Computed values

Compound, Space group, Functional, Unit cell volume (20 atoms) [Å³], Volume per atom [Å³]
CaHfNi4Si4, C2/m, PBEsol, 279.2, 13.96